[r2SCAN meta-GGA] trigonal Rb₂Ti₂C₉S₄ (space group P-3m1, #164): formation energy = -0.70 eV/atom
[DFT (PBEsol)] orthorhombic SnSeS (space group I2₁2₁2₁, #24), (1,1) superlattice (remark: doubtful: it relaxed to a cell whose proportions differ from the given one's by over 8%): mean electron effective mass = 0.21 m_e
[r2SCAN with HSE06 band edges] Y2Mo4O15 (space group P21/c), Mo on Y's site (remark: further charges may be stable): unpaired electrons (charge +3) = 0.00, unpaired electrons (charge +2) = 1, unpaired electrons (charge +1) = 2, unpaired electrons (charge 0) = 3, unpaired electrons (charge -1) = 2
[r2SCAN+rVV10] I4/mmm Ba2SnO4(001) on I4mm Pb2ZrTiO6(110) [perovskite (100)]: work of separation = 2.69 J/m², shortest distance across = 1.97 Å, interface dipole = -1.95 eV
[r2SCAN+rVV10] triclinic CuPuH₂Cl₈ (space group P-1, #2): volume = 23.2 Å³/atom
[r2SCAN with HSE06 band edges] Ba2AlNbO6 (space group Fm-3m), Si on Al's site (remark: further charges may be stable): zero phonon line (hole capture at charge 0) = 3.87 eV, relaxation energy (hole capture at charge 0) = 0.84 eV, mean phonon energy (hole capture at charge 0) = 79 meV, lower bound on the Huang Rhys factor (hole capture at charge 0) = 10.6, classical barrier to nonradiative capture (hole capture at charge 0) = 2.75 eV, emission peak if radiative (hole capture at charge 0) = 3.03 eV
[r2SCAN meta-GGA] monoclinic Ag₂S₂O₇ (silver pyrosulfate) (space group C2/m, #12): mean Bader basin volume (Ag) = 20.0 Å³, mean Bader basin volume (S) = 3.7 Å³, mean Bader basin volume (O) = 15.1 Å³
[r2SCAN meta-GGA] sulvanite-type Cu3TaS4 (space group P-43m): field gradient Vzz (Cu) = -1.37 ×10²¹ V/m², field gradient's asymmetry (Cu) = 0.00, quadrupole coupling size (Cu) = 7.30 MHz, highest NQR line (Cu) = 3.65 MHz, field gradient Vzz (Ta) = 0.00 ×10²¹ V/m², field gradient Vzz (S) = -4.39 ×10²¹ V/m²
[r2SCAN+rVV10] SrCaMg2Cl8 (space group P2/m): energy above hull = 61 meV/atom, cohesive energy = 4.01 eV/atom, density = 2.52 g/cm³
[r2SCAN meta-GGA] orthorhombic La₇Ru₂Ag₂ (space group Cmmm, #65): interband ε2 (0.5 eV) = 70, interband ε2 (0.75 eV) = 44, interband ε2 (1 eV) = 33, interband ε2 (1.25 eV) = 23, interband ε2 (1.5 eV) = 18, interband ε2 (2 eV) = 18
[r2SCAN meta-GGA] triclinic CuIn₂GeO₆ (space group P1, #1): volume = 11.1 Å³/atom
[r2SCAN meta-GGA] hexagonal Ca₅V₃O₁₃ (space group P6₃/m, #176): vibrational free energy (50 K) = 67 meV/atom, vibrational free energy (100 K) = 66 meV/atom, vibrational free energy (200 K) = 55 meV/atom, vibrational free energy (298 K) = 37 meV/atom, vibrational free energy (600 K) = -54 meV/atom, vibrational free energy (1000 K) = -230 meV/atom
[PET-MAD-S 1.6 (machine-learned potential)] monoclinic LiCuP₂ (space group C2/m, #12): lowest optical phonon at the zone centre (negative if imaginary) = 102.1 cm⁻¹
[PBE0-1/3] triclinic C₄H₅IN₂O (space group P-1, #2), pressure: 4 GPa: calculated smallest direct gap = 5.947 eV
[r2SCAN+U shifted to the HSE06 gap] monoclinic NaVMo₂O₈ (space group C2/m, #12): calculated onset above band gap = 0.35 eV, onset of direct absorption at 10 per μm = 3.86 eV, direct absorption at 589 nm = 0.00 per μm, efficiency of an ideal solar cell 0.5 μm thick by direct absorption = 8.0 %
[HSE06 hybrid DFT] A-type lanthana: lattice constant a = 3.917 Å, lattice constant c = 6.133 Å, density = 6.640 g/cm³, mean distance to the nearest neighbour = 2.429 Å, shortest distance from La to its first shell of neighbours = 2.355 Å, longest distance from La to its first shell of neighbours = 2.723 Å; vs expt.: a = 3.94, c = 6.13 Å (hexagonal), density 6.51 g/cm³ (hexagonal, X-ray)